1. tetragonal TiNb3 [P4/mmm]: r2SCAN colour CIELAB (L*) 77, colour CIELAB (a*) 4, colour CIELAB (b*) -1, colour CIELAB (C*) 4
2. cubic Ca3Ir4Ge4 [I-43m]: r2SCAN colour CIELAB (L*) 68, colour CIELAB (a*) -3, colour CIELAB (b*) 3, colour CIELAB (C*) 5
3. Sc3Pd4Si4 [Immm]: r2SCAN colour CIELAB (L*) 76, colour CIELAB (a*) 0.00, colour CIELAB (b*) 3, colour CIELAB (C*) 3
4. Na2Au [I4/mcm]: r2SCAN colour CIELAB (L*) 90, colour CIELAB (a*) 0.00, colour CIELAB (b*) 10, colour CIELAB (C*) 10